First-principles data

With r2SCAN, we obtain for Ge$_{2}$C (Cmmm) a cell volume (Z = 52) of 2964 Å³.
Calculations on Zr3ZnB (Cmcm) with r2SCAN yield a unit cell volume of 370.4 Å³, a number of formula units Z of 4 and a volume per atom of 18.52 Å³.
With r2SCAN, we obtain for CaPtOF$_{2}$ (Pmm2) a unit cell volume of 1076 Å³, a number of formula units Z of 16 and a volume per atom of 13.45 Å³.
With PBEsol, we obtain for BeCdPo$_{2}$ (Pmn2$_{1}$) a unit cell volume of 242.5 Å³ and a number of formula units Z of 2.